With DFT (r2SCAN), we obtain for monoclinic SrCa3Au (space group Cm, No. 8) an elastic constant (C11) of 34.6 GPa, an elastic constant (C12) of 16.9 GPa, an elastic constant (C13) of 12.6 GPa, an elastic constant (C22) of 35.4 GPa, an elastic constant (C23) of 19.4 GPa and an elastic constant (C33) of 26.8 GPa. With DFT (r2SCAN), we obtain for orthorhombic BaPt2Ge2 (space group Cmcm, No. 63) an elastic constant (C11) of 142 GPa, an elastic constant (C12) of 69.4 GPa, an elastic constant (C13) of 21.3 GPa, an elastic constant (C22) of 134 GPa, an elastic constant (C23) of 46.1 GPa and an elastic constant (C33) of 76.2 GPa. With DFT (r2SCAN), we obtain for orthorhombic LiGe2N3 (space group Cmc2_1, No. 36) an elastic constant (C11) of 271 GPa, an elastic constant (C12) of 74.5 GPa, an elastic constant (C13) of 66.6 GPa, an elastic constant (C22) of 248 GPa, an elastic constant (C23) of 54.7 GPa and an elastic constant (C33) of 318 GPa. Calculations on trigonal ScHfN (space group P3m1, No. 156) with DFT (r2SCAN) yield an elastic constant (C11) of 308 GPa, an elastic constant (C12) of 57.8 GPa, an elastic constant (C13) of 61.2 GPa, an elastic constant (C33) of 272 GPa, an elastic constant (C44) of 37.7 GPa and an elastic constant (C14) of 22.1 GPa. With r²SCAN+rVV10, we obtain for triclinic C4H6Cl2N2OV (space group P-1, No. 2) an elastic constant (C11) of 17.5 GPa, an elastic constant (C12) of 5.0 GPa, an elastic constant (C13) of 9.6 GPa, an elastic constant (C22) of 21.5 GPa, an elastic constant (C23) of 11.3 GPa and an elastic constant (C33) of 24.3 GPa. Calculations on Ba3P2O (space group Pbam) with r²SCAN+rVV10 yield an elastic constant (C11) of 60.1 GPa, an elastic constant (C12) of 25.9 GPa, an elastic constant (C13) of 32.7 GPa, an elastic constant (C22) of 58.3 GPa, an elastic constant (C23) of 43.2 GPa and an elastic constant (C33) of 105 GPa. Calculations on tetragonal CuMnOSe (space group P4/nmm, No. 129) with DFT (r2SCAN) yield an elastic constant (C11) of 203 GPa, an elastic constant (C12) of 83.1 GPa, an elastic constant (C13) of 13.6 GPa, an elastic constant (C33) of 29.9 GPa, an elastic constant (C44) of 1.8 GPa and an elastic constant (C66) of 49.1 GPa. With r²SCAN+rVV10, we obtain for monoclinic C6H6OS4 (space group Cc, No. 9) an elastic constant (C11) of 23.2 GPa, an elastic constant (C12) of 8.0 GPa, an elastic constant (C13) of 7.7 GPa, an elastic constant (C22) of 14.8 GPa, an elastic constant (C23) of 8.4 GPa and an elastic constant (C33) of 22.8 GPa. Calculations on monoclinic KDy(C2O4)(SO4)·H2O (space group P2_1/c, No. 14) with r²SCAN+rVV10 yield an elastic constant (C11) of 102 GPa, an elastic constant (C12) of 47.2 GPa, an elastic constant (C13) of 41.5 GPa, an elastic constant (C22) of 82.8 GPa, an elastic constant (C23) of 44.3 GPa and an elastic constant (C33) of 68.9 GPa. Calculations on triclinic C12H9Br2NO2S (space group P-1, No. 2) with r²SCAN+rVV10 yield an elastic constant (C11) of 19.6 GPa, an elastic constant (C12) of 6.2 GPa, an elastic constant (C13) of 4.8 GPa, an elastic constant (C22) of 21.4 GPa, an elastic constant (C23) of 8.4 GPa and an elastic constant (C33) of 23.3 GPa. With r²SCAN+rVV10, we obtain for triclinic C8H11NO3S2 (space group P-1, No. 2) an elastic constant (C44) of 9.6 GPa, an elastic constant (C55) of 7.2 GPa, an elastic constant (C66) of 2.9 GPa, an elastic constant (C14) of 2.9 GPa, an elastic constant (C15) of 0.4 GPa and an elastic constant (C16) of 1.8 GPa. With DFT (r2SCAN), we obtain for tetragonal TaPdZn2 (space group P4/mmm, No. 123) an elastic constant (C11) of 255 GPa, an elastic constant (C12) of 104 GPa, an elastic constant (C13) of 155 GPa, an elastic constant (C33) of 167 GPa, an elastic constant (C44) of 112 GPa and an elastic constant (C66) of 52.9 GPa.